Task: estimate the r²SCAN+U result for CrKF3 (#123).
Answer: modulus of rigidity (G) 27.4 GPa, E 72.6 GPa, Poisson ratio 0.33, density 3.39 g/cm³, bulk modulus under hydrostatic loading 66.3 GPa and universal anisotropy index A^U 0.84

Task: estimate the r²SCAN+rVV10 result for PdCo2Te6 (#162).
Answer: layer strain upon isolation from the bulk -4.9 %, interlayer d-spacing of the bulk 5.34 Å and minimum interatomic separation between neighbouring layers 3.37 Å